First-principles data

* PbFeO₃ (R3̄): rVV10 total spin moment 2.0 μB per formula unit
* Bi₃Sb₂Br₂ (R3̄m): r²SCAN+D4 (remark: the magnetic order is undecided) magnetic moment 0.34 μB per formula unit
* Fe₄CdLa₃O₁₂ (Pm): r²SCAN+U total spin moment 0.00 μB/formula unit
* Th₂As₃S (Pmma): r²SCAN+rVV10 magnetic moment 0.00 μB/formula unit
* NiSc₅Si₂ (Ama2): DFT-r2SCAN total spin moment per formula unit 0.00 μB
* Nb₂ScO₆ (P2₁/c): DFT-r2SCAN (remark: the magnetic order is undecided) total magnetic moment 0.98 μB per formula unit
* Sn₂InLi (P2₁2₁2₁): DFT-r2SCAN total magnetic moment 0.00 μB per formula unit
* Zr₂Sc₃K₃O₁₀ (Ama2): r²SCAN+rVV10 net moment per formula unit 0.00 μB
* Mn₅CuAg₆F₃₆ (P1̄): r²SCAN+U (remark: the magnetic order is undecided) magnetic moment per formula unit 10.00 μB
* EuZn3In (I4mm): HSEsol (remark: another spin order may be lower) magnetic moment 7.19 μB/formula unit
* SnSrBa₂Se₄ (R3̄m): r²SCAN+rVV10 net moment per formula unit 0.00 μB
* ScYLi₂Se₄ (R3̄m): DFT-HSE06 net moment 0.00 μB/formula unit